Crystal & Space group & Theory & Remark & Result \\
\hline
Ta2WCo & Fm-3m & GGA-PBEsol & another spin order may be lower & magnetic moment 0.98 μB/formula unit \\
zirconium silicon telluride & P4/nmm & r2SCAN+rVV10 & - & net magnetic moment 0.00 μB/formula unit \\